crystal; space group; system; theory; min. optical phonon freq. at Γ (imag. as negative) [cm⁻¹]
Al2In2P3As; P-4m2; uniaxial [110] strain of +3%; PBEsol; 49.45
molybdenum diboride (MoB2); P6_3/mmc; at the lattice parameters of CrB2; HSE06; 142.5